triclinic Si12O23 (P1) was studied in r2SCAN, where its closest approach in energy of the next band to the lowest conduction band in the vicinity of the CBM equals 0.60 eV, its minimum splitting between the top two valence bands near the VBM equals 1.19 eV, its energy separation between the CBM and the opposite-spin conduction band edge equals 0.00 eV, its splitting between the spin-up and spin-down valence band maxima equals 0.00 eV, its heavier-carrier mean m* equals 0.88 m_0 and its mean effective mass ratio max(m_e*, m_h*)/min(m_e*, m_h*) equals 1.16.